We ran PBE+D3 on cubic Mo4GaS8 and found that its net magnetic moment per formula unit is 1.00 μB.
When Pd2CoLa6 [P21/c] is calculated with r2SCAN meta-GGA, the net magnetic moment per formula unit is 1.09 μB.
We ran r2SCAN meta-GGA on Os10Ta3Hf2Sc5 [I4/mmm] and found that its net magnetic moment per formula unit is 0.00 μB.
We ran r2SCAN+D4 on ZrZnN2 [P3m1] and found that its net magnetic moment per formula unit is 0.00 μB.
When BaI8 [Cmme] is calculated with DFT (PBE), the net magnetic moment per formula unit is 0.00 μB.
We ran r2SCAN meta-GGA on InAlSb2 [I-42d] and found that its net magnetic moment per formula unit is 0.00 μB.
When Ir2SnSe3 [Pm] is calculated with r2SCAN+rVV10, the net magnetic moment per formula unit is 0.00 μB.
We ran r2SCAN meta-GGA on Pd2SrSb2 [P4/nmm] and found that its net magnetic moment per formula unit is 0.00 μB.
We ran DFT-LDA on B2 RuAl [Pm-3m] and found that its net magnetic moment per formula unit is 0.00 μB.
We ran r2SCAN-L on Cu6Pd [R-3m] and found that its net magnetic moment per formula unit is 0.00 μB.
We ran DFT (PBEsol) on MnLa2CaO6 [R-3] (remark: other calculations of this phase find no net moment) and found that its net magnetic moment per formula unit is 3.0 μB.
When NaNbO3 [R3c] is calculated with r2SCAN+U, the net magnetic moment per formula unit is 0.00 μB.
We ran DFT (PBEsol) on WTi3C4 [P63/mmc] and found that its net magnetic moment per formula unit is 0.00 μB.
When elpasolite Rb2NaYF6 [Fm-3m] is calculated with r2SCAN meta-GGA, the net magnetic moment per formula unit is 0.00 μB.
We ran r2SCAN meta-GGA on TiNdGe [P4/nmm] (remark: 4f moments left out; the magnetic order is undecided) and found that its net magnetic moment per formula unit is 1.64 μB.
When NiScEr [Pmc21] is calculated with r2SCAN meta-GGA (remark: 4f moments left out), the net magnetic moment per formula unit is 0.00 μB.